formula & space group & method & result \\
\hline
orthorhombic La$_{4}$RuCu$_{2}$Au & Pmm2 & r²SCAN & volume of the unit cell (8 atoms) 204.3 Å³ \\
rhombohedral Cs$_{2}$Zr$_{9}$C$_{6}$Bi$_{2}$Te$_{2}$ & R$\bar{3}$ & GGA-PBEsol & unit cell volume (hexagonal axes) 1364 Å³; number of formula units Z 3 \\
antiperovskite Sr$_{3}$SnO & Pm$\bar{3}$m & PBE0 & volume of the conventional unit cell (5 atoms) 136.5 Å³; volume per atom 27.29 Å³ \\
rhombohedral KRhSe$_{2}$ & R$\bar{3}$m & vdW-DF3-opt2 & volume of the unit cell (hexagonal axes) 270.8 Å³; number of atoms in the cell 12 \\
rhombohedral BOYS (Sr$_{3}$Y(BO$_{3}$)$_{3}$) & R$\bar{3}$ & r²SCAN & volume of the unit cell (hexagonal axes) 1244 Å³; number of formula units Z 6; volume per atom 12.96 Å³ \\
monoclinic Li$_{8}$Cu & C2/m & GGA-PBEsol & volume of the conventional unit cell (Z = 2) 317.7 Å³ \\
cubic Tl$_{2}$CeNpO$_{6}$ & Fm$\bar{3}$m & r²SCAN+U & volume of the conventional unit cell 651.2 Å³; number of atoms in the cell 40; volume per atom 16.28 Å³ \\
Ta6FeP2 & P-62m & PET-OMat-S (machine-learned potential) & volume of the conventional unit cell 142.2 Å³; number of formula units Z 1 \\
monoclinic Nb$_{5}$S$_{8}$ & C2/m & r²SCAN+rVV10 & unit cell volume 522.9 Å³; number of atoms in the cell 26; volume per atom 20.11 Å³ \\
tetragonal Nb$_{8}$Re & I4/mmm & HISS & volume of the conventional unit cell (18 atoms) 313.4 Å³; volume per atom 17.41 Å³ \\
MgRh5 & R32 & r²SCAN+SOC & unit cell volume (hexagonal axes, 18 atoms) 252.5 Å³; volume per atom 14.03 Å³ \\
trigonal Mg$_{2}$ZnAs$_{2}$ & P3m1 & PET-OMat-S (machine-learned potential) & conventional cell volume 102.7 Å³; number of formula units Z 1 \\